DFT results

Q: What does DFT (r2SCAN) give for CoRuRh₆ [P4/mmm]?
A: The formation enthalpy is 0.02 eV atom⁻¹.

Task: estimate the DFT (r2SCAN) result for Na₂OsO₄ [P6̄2m].
Answer: average volume per atom 11.7 A^3/atom

Q: What does DFT (r2SCAN) give for Nb₅O₁₂F [Pmma]?
A: The calculated band gap is 2.15 eV.

Q: What does PET-OMAD-S (machine-learned potential) give for CaScSe₂ [P4/mmm]?
A: The bulk modulus B0 is 70 GPa.

Q: What does DFT (r2SCAN) give for Co₃CdN [Pm3̄m]?
A: The Co 3d PDOS at EF (states/eV/Co atom) is 0.77, the Cd 4d PDOS at EF (states/eV/Cd atom) is 0.020 and the N 2p PDOS at EF (states/eV/N atom) is 0.11.

Task: estimate the DFT (r2SCAN) result for Ca₂Au₆Zn₃ [R3̄c].
Answer: density of states at the Fermi level 0.32 per eV per atom

Task: estimate the DFT (r2SCAN) result for KFeO₂ [I4̄2d].
Answer: density 3.39 g cm⁻³, energy above the convex hull of competing phases 7 meV/atom and cohesive energy per atom 4.59 eV atom⁻¹

Q: What does DFT (r2SCAN) give for YInWO6 [P42nm]?
A: The bulk/shear modulus ratio is 2.48, the longitudinal wave velocity is 6.39 km s⁻¹, the vt is 3.27 km s⁻¹, the mean acoustic wave velocity is 3.67 km s⁻¹, the Debye temperature (ΘD) is 465 K and the κph,min is 1.3 W/(m K).

Q: What does r2SCAN+rVV10 give for a tetragonal ZrH₂ (101)/rhombohedral GaF₃ (101̄1) stack, fit 2?
A: The minimum interfacial distance is 2.14 Å and the interface dipole is -2.48 eV.

Task: estimate the DFT (r2SCAN) result for the (001) surface of Ca5Ga2N4 [Cmce] (ending in Ga over Ca).
Answer: outward relaxation of surface Ga atoms relative to the slab center 0.08 Å

Q: What does AM05 give for Al substituting for Fe (site 6 of 6) in Fe11Co [P-6m2] (9.09% Al)?
A: The DOS near EF (about ±0.4 eV) is 1.502 states/eV per atom, the near-EF spin polarization is -21.54 %, the total magnetic moment per cell is 24.68 μB and the maximum atom-resolved spin moment is 2.497 μB.

Q: What does DFT (r2SCAN) give for Si [Pbam]?
A: The softest optical mode frequency at q = 0 (negative if unstable) is 97.97 cm⁻¹, the orientation-averaged phonon thermal conductivity at 300 K is 64.12 W/(m K) and the mean κ_lat of the monoisotopic crystal at T = 300 K is 66.51 W/(m K).
Experimentally, Si (diamond cubic, Fd-3m) has a thermal conductivity of 150 W/(m K) (300 K).